- LiNbO3-type zinc metastannate (No. 161): MACE-MPA-0 (machine-learned potential) unit cell volume (hexagonal axes, 30 atoms) 351.2 Å³, volume per atom 11.71 Å³
- SnGe3C6 (R3m): PBEsol unit cell volume (hexagonal axes) 347.2 Å³, number of formula units Z 3, volume per atom 11.57 Å³
- Re$_{2}$LaSiC (No. 63): rSCAN unit cell volume (Z = 4) 328.1 Å³
- BSCl (Pnma): optB86b-vdW unit cell volume (12 atoms) 204.6 Å³